Task: estimate the DFT (r2SCAN) result for orthorhombic Au2ZnAl6 (Immm, #71).
Answer: rigidity modulus 51.1 GPa, E 132 GPa, Poisson's ratio 0.29, mass per unit volume 6.45 g/cm^3, bulk modulus under hydrostatic loading 106 GPa and elastic anisotropy (universal index) 0.52

Q: What does DFT (r2SCAN) give for orthorhombic Mn8Si (Fmm2, #42)?
A: The elastic constant C11 is 147 GPa, the elastic constant C12 is 46.2 GPa, the elastic constant C13 is 67.3 GPa, the elastic constant C22 is 126 GPa, the elastic constant C23 is 76.2 GPa and the elastic constant C33 is 106 GPa.

Q: What does vdW-DF-cx give for tetragonal Ca3Sn2O7 (I4/mmm, #139) (at the lattice parameters of Ca3V2O7)?
A: The theoretical bandgap is 4.25 eV.

Q: What does DFT (r2SCAN) give for tetragonal Ta3ReRu (P4/mmm, #123)?
A: The PDOS(EF) of tantalum 5d orbitals per eV per atom of Ta is 0.54, the PDOS(EF) of rhenium 5d orbitals per eV per atom of Re is 0.22 and the PDOS(EF) of ruthenium 4d orbitals per eV per atom of Ru is 0.64.

Q: What does PET-OMat-S (machine-learned potential) give for monoclinic CaAu2Sn2 (P21/m, #11)?
A: The average volume per atom is 25.3 Å³ per atom.

Q: What does r2SCAN+SOC give for rhombohedral KMgP3O9 (R3, #146)?
A: The spin-orbit-induced spin splitting in the valence band is 5 meV and the energy separation of the spin-split conduction bands is 0.00 meV.

Task: estimate the rVV10 result for Sc substituting for Zr in Zr2WTiTe8 (P-1) (1 in 6).
Answer: electronic density of states near the Fermi level (within about 0.4 eV) 0.564 states/eV per atom

Task: estimate the DFT (r2SCAN) result for a tetragonal Mn2Al5(1 1 0) slab (P4/mbm, #127).
Answer: electron work function 4.31 eV

Task: estimate the r2SCAN with HSE06 band edges result for the Vac_{V} defect in orthorhombic Zn2VN3 (Cmc21, #36) (in equilibrium with the competing phases the host would decompose into).
Answer: defect formation energy of the +3 charge state for EF at the valence band edge 1.39 eV, defect formation energy of the +2 charge state for EF at the valence band edge 2.77 eV, defect formation energy of the +1 charge state for EF at the valence band edge 3.33 eV, defect formation energy of the -1 charge state for EF at the valence band edge 7.35 eV, defect formation energy of the -2 charge state for EF at the valence band edge 9.87 eV and defect formation energy of the -3 charge state for EF at the valence band edge 12.01 eV

Task: estimate the PET-OMat-S (machine-learned potential) result for ZrPd3 (Pm-3m) (remark: without LO-TO splitting).
Answer: highest Γ-point phonon frequency 191 cm⁻¹

Q: What does DFT (r2SCAN) give for W2Co3Si (P63/mmc)?
A: The average volume per atom is 11.8 Å³ per atom.

Q: What does r2SCAN shifted to the HSE06 gap+SOC give for hexagonal Ba7H12At2 (P-6, #174)?
A: The refractive index extrapolated to infinite wavelength is 2.05, the high-frequency relative permittivity is 4.22, the n(589 nm) is 2.14, the long-wavelength birefringence is 0.014, the double refraction for 589 nm light is 0.023 and the reciprocal dispersive power is 16.

Task: estimate the r2SCAN+rVV10 result for the 237Np Mössbauer spectrum of NpOCl2 (Immm).
Answer: isomeric shift of Np referred to NpAl2 -2 mm/s

Q: What does DFT (r2SCAN) give for monoclinic Sr2Ag(BO3)2 (C2/m, #12) (T/K = 600)?
A: The median heat-carrier speed in the least thermally conductive direction is 1.4 km/s and the median heat-carrier lifetime in the least thermally conductive direction is 1.5 ps.

Task: estimate the DFT (r2SCAN) result for Y5Pt2In (I4/mcm).
Answer: number of interstitial electrons per formula unit 0.08

Q: What does DFT (r2SCAN) give for tetragonal Ti2Co2RhIrSi2 (P-4m2, #115)?
A: The 450 nm reflectance is 53 %, the 550 nm reflectance is 46 %, the 633 nm reflectance is 47 % and the 650 nm reflectance is 47 %.